Computed values

[r²SCAN] NbN(101̄1) surface (P6̄2m, no. 189): surface energy σ = 2.42 J m⁻²